Computed values

BiSc₃Te₂ in #139
functional: r²SCAN+rVV10
reflectance (450 nm): 33 %
reflectance (550 nm): 30 %
reflectance (633 nm): 31 %
reflectance (650 nm): 31 %

Pd₆InSb in #123
functional: DFT-r2SCAN
permittivity at 633 nm (ε1): -9.5
permittivity at 633 nm (ε2): 34

tetragonal lanthanum oxyfluoride, Va_O, under the most favorable growth conditions for the defect
functional: r²SCAN with HSE06 band edges
remark: further charges may be stable
formation energy with Fermi level at valence band top (charge +2): -7.47 eV
formation energy with Fermi level at valence band top (charge +1): -3.91 eV
formation energy with Fermi level at valence band top (charge 0): 0.81 eV
formation energy with Fermi level at valence band top (charge -1): 6.28 eV

Mn4Fe2GeSi in P-4m2
functional: DFT-PBEsol
remark: doubtful
lowest optical phonon at the zone centre (negative if imaginary): 155.8 cm⁻¹

Sr2NF in Fd-3m, (210) surface, ending in N (out of Sr2N2F2) over Sr, Sr2NF2 (out of Sr2N2F2) and Sr
functional: DFT-r2SCAN
surface energy: 0.89 J/m2

TbSeBr in #59
functional: r²SCAN+rVV10
nearest neighbours (Tb–Br): 2.82 Å
nearest neighbours (Tb–Se): 2.84 Å

TlScSnTe₃ in #11
functional: r²SCAN+rVV10
band centre from the valence band top (filled shells, Sn 5s): -7.10 eV
electrons per atom (filled shells, Sn 5p): 2.2
electrons per atom (filled shells, Te 5s): 1.8
band centre from the valence band top (filled shells, Te 5s): -11.47 eV
electrons per atom (filled shells, Te 5p): 4.5
band centre from the valence band top (filled shells, Te 5p): -2.85 eV

Sn₃Ge₅ in #8
functional: MACE-MPA-0 (machine-learned potential)
volume: 27.6 Å³/atom

nickel(II) sulfate in #31
functional: r²SCAN+U
elastic constant (C11): 164 GPa
elastic constant (C12): 60.0 GPa
elastic constant (C13): 64.4 GPa
elastic constant (C22): 157 GPa
elastic constant (C23): 57.7 GPa
elastic constant (C33): 169 GPa

TaRh3 on 3C-SiC(110)
functional: DFT-r2SCAN
interface energy: 2.05 J/m²

PbCdMnF₆ in #163
functional: r²SCAN+U
mean Bader charge (Pb): 1.65 e
mean Bader charge (Cd): 1.49 e
mean Bader charge (Mn): 1.65 e
mean Bader charge (F): -0.80 e

Ni₂Bi₃Te in #12
functional: DFT-r2SCAN
volume: 24.1 Å³/atom